DFT results

1. monoclinic MnSnO4 (#13): DFT (r2SCAN) conventional cell volume 125.0 Å³, number of formula units Z 2
2. monoclinic CH4N2Te (#14): rVV10 conventional cell volume 463.4 Å³, number of atoms in the cell 32
3. monoclinic BaMgF2Cl2 (#8): PET-MAD-S 1.6 (machine-learned potential) conventional cell volume (Z = 4) 508.8 Å³
4. orthorhombic SrZnAs2 (#44): DFT (r2SCAN) conventional cell volume (Z = 4) 369.6 Å³